Simulation summary

Within DFT (r2SCAN), PmPr2Rb3O6 in C2/m, monoclinic is found to have a formation energy per atom of -2.77 eV/atom.
Within DFT (r2SCAN), Pd2Sc5 in C2/c, monoclinic (remark: the magnetic order is undecided) is found to have a maximum local magnetic moment of 0.16 μ_B, a magnetization of 0.11 T, a Fermi-level spin polarization magnitude of 3 % and an energy change from FM to the most stable non-FM ordering of 0.0 meV per magnetic atom.
Cs2KRhF6 in Fm-3m was studied in r2SCAN+SOC, where its Δ_SO equals 0.24 eV, its hole-band spin splitting equals 0.00 meV, its valence-band spin-splitting strength α_v equals 0.00 eV Å, its spin-splitting energy ΔE (CB) equals 0.00 meV and its conduction-band spin-splitting coefficient α equals 0.00 eV Å.
ZrHf3O8 in P1, triclinic was studied in G0W0 with spin-orbit coupling, where its calculated band gap equals 6.17 eV.
Within DFT (r2SCAN), PdSc6P2Se3 in C2/m, monoclinic is found to have a mean Bader charge on scandium atoms of 1.65 e, a mean Bader charge on palladium atoms of -1.74 e, a mean Bader charge on phosphorus atoms of -1.91 e and a mean Bader charge on selenium atoms of -1.44 e.
Within DFT (r2SCAN), Nb3Ti2B6 in Cmmm, orthorhombic is found to have an elastic shear modulus of 218 GPa, an E of 511 GPa, a Poisson's ratio of 0.17, a density of 6.34 g/cc, an incompressibility K of 259 GPa and a universal elastic anisotropy index of 0.09.
Within r2SCAN+SOC, hole-type charge carriers in AlRh5Mg2B2 in P4/mbm, tetragonal (remark: The undoped crystal's own electrons and holes change the coefficient by 10 μV/K or more up to 10²¹ per cm³ at 300 K, up to 10²¹ at 600 K and up to 10²¹ at 900 K, and the second set's often at heavier doping and lower temperature too. Those values hang on the overlap, and on giving electrons and holes the same relaxation time. r2SCAN can close a real gap) is found to have a Seebeck coefficient α for a doping density of 1e+18/cm³ at room temperature of 9 μV K⁻¹, a Seebeck coefficient α for a doping density of 1e+19/cm³ at room temperature of 9 μV K⁻¹, a Seebeck coefficient α for a doping density of 1e+20/cm³ at room temperature of 9 μV K⁻¹ and a Seebeck coefficient α for a doping density of 1e+21/cm³ at room temperature of 8 μV K⁻¹.
Within HSE06+D3(BJ), beta-SeO2 in Pmc21 (-0.8% biaxial strain in the (001) plane) is found to have a calculated minimum direct band gap of 5.613 eV, an energy relative to the unstrained structure of 0.574 meV atom⁻¹ and a mean in-plane stress σ_∥ (positive = tensile) of -0.823 GPa.